Computed values

## Ti2Au2C (R-3m)
DFT (r2SCAN) results
bulk modulus: 156 GPa

## ScTe<sub>5</sub>Y<sub>4</sub> (I4/m)
r²SCAN+rVV10 results
Fermi-level DOS projected onto Y 4d orbitals (per eV per Y atom): 0.94
Fermi-level DOS projected onto Sc 3d orbitals (per eV per Sc atom): 1.36
Fermi-level DOS projected onto Te 5s orbitals (per eV per Te atom): 0.009
Fermi-level DOS projected onto Te 5p orbitals (per eV per Te atom): 0.083

## Al2Se5 (I4/m), +1% uniaxial strain along [100]
DFT (r2SCAN) results
atomic volume: 26 Å³ per atom

## In3Ga3SeTe5 (Cm), sheet, 2 layers
HSE06+D3 results
energy of cleavage: 0.2 J m-2

## InMg<sub>8</sub>Pd<sub>2</sub> (C2/m)
DFT (r2SCAN) results
unscreened Drude plasma energy: 5.19 eV
smallest principal Drude plasma energy ħω_p: 4.22 eV
energy of the lowest plasmon mode: 11.71 eV
−ε<sub>1</sub>/ε<sub>2</sub> at 633 nm: 1.1
solar absorptance of an opaque sample: 23 %
fraction of daylight transmitted by a 10-nm-thick film: 21 %

## B2NSb (R3m)
DFT (LDA) results
atomic volume: 12 Å³ per atom

## IrMo<sub>2</sub>Ni (P4/mmm)
DFT-PBEsol results
calculated band gap: 0.0 eV

## C<sub>2</sub>NbTi (R-3m)
DFT (r2SCAN) results
weight gain in the first step of nickel uptake: 8.9 %

## Ir<sub>2</sub>NaP<sub>2</sub> (I4/mmm), neutral vacancy on the phosphorus sublattice (V<sub>P</sub>), P-rich limit
DFT (r2SCAN) results
unrelaxed formation energy E<sub>f</sub>: 2.16 eV
net magnetic moment change Δμ: 0.0 μB

## NaBaAs (F-43m), on the lattice of NaBaSb
hybrid DFT (HSE06) results
calculated smallest direct gap: 1.557 eV

## INaO<sub>6</sub>Pt (P-31c)
DFT (r2SCAN) results
electric field gradient V<sub>zz</sub> at Na: -0.51 ×10²¹ V/m²
η<sub>Q</sub>(Na): 0.00
absolute value of eQV_zz/h at the sodium nucleus: 1.29 MHz
position of the highest-frequency peak in the sodium NQR spectrum: 0.646 MHz
electric field gradient V<sub>zz</sub> at I: 8.50 ×10²¹ V/m²
η<sub>Q</sub>(I): 0.00

## Pt<sub>3</sub>Si (110) [C2/m] on top of CoSn<sub>2</sub> (100) [I4/mcm]
r²SCAN+rVV10 results
ideal work of separation (W<sub>sep</sub>): 2.27 J m-2
shortest interatomic distance across the interface: 2.56 angstrom
Φ(Pt<sub>3</sub>Si) − Φ(CoSn<sub>2</sub>): 1.12 eV

## CrIrTi2 (Fm-3m)
DFT (r2SCAN) results
remark: metallic, and in good metals electrons carry most of the heat
B/G: 2.18
longitudinal speed of sound: 5.57 km/s
sound velocity v<sub>T</sub> (shear mode): 2.97 km/s
average elastic wave velocity v<sub>m</sub>: 3.32 km/s
Debye temperature: 406 K
κ<sub>min</sub>: 1.1 W/(m K)

## Li2NiSiO4 (Pc)
r²SCAN+U results
energy above the convex hull: 45 meV atom⁻¹
density ρ: 3.36 g/cm³

## GeMgMnTe<sub>3</sub> (Pmn2<sub>1</sub>)
r²SCAN+rVV10 results
ΔH<sub>f</sub>: -0.5 eV/atom

## NZnZr<sub>2</sub> (Cmcm), (001) slab, 6.6-Å-thick slab
HISS results
density of electronic states g(E) within roughly 0.2 eV on either side of the Fermi level: 0.345 states/eV per atom

## RhSn2 on GaN(10-10)
r²SCAN with HSE06 band edges results
remark: this method failed its lab check
Schottky barrier to the conduction band: 1.26 eV
Schottky barrier to the valence band: 1.90 eV

## Li<sub>4</sub>O<sub>5</sub>U (I4/m)
DFT (r2SCAN) results
bulk modulus: 88 GPa

## BaCd<sub>2</sub>O<sub>3</sub> (Immm)
hybrid DFT (HSE06) results
atomic volume: 16 Å³ per atom

## SSe<sub>2</sub> (C2), +0.5% (010) biaxial strain
HSE06+D3 results
lattice parameter a: 7.847 angstrom
b-axis length: 4.737 angstrom
lattice constant c: 4.737 angstrom
density ρ: 3.584 g/cm³
mean NN distance: 2.203 angstrom
smallest first-neighbour distance of selenium: 2.203 angstrom

## Ga<sub>12</sub>Ho<sub>4</sub>Pd (Im-3m)
DFT (r2SCAN) results
CIELAB lightness: 83
a* (CIELAB colour): 1
CIELAB yellow-blue coordinate b*: -2
chroma in the CIE L*a*b* colour space: 2

## C<sub>19</sub>H<sub>11</sub>BrN<sub>2</sub>O<sub>3</sub> (P-1)
r²SCAN+rVV10 results
electron DOS effective mass: 6.9 mₑ
conduction-band effective DOS at 300 K: 4.6e+20 cm^-3
energy difference between the first and second conduction bands: 0.32 eV
effective mass (holes): 16 mₑ
hole density-of-states effective mass: 9.3 mₑ
VB effective density of states at 300 K: 7.2e+20 cm^-3

## Br<sub>2</sub>CdFTl (P2<sub>1</sub>/m), sheet, 2L
r²SCAN+rVV10 results
energy of cleavage: 0.2 J m-2

## Ba4Ag3Zn (Pmm2)
DFT (r2SCAN) results
imaginary part of the interband dielectric function at 3 eV: 5.1
imaginary part of the interband dielectric function at 5 eV: 3.0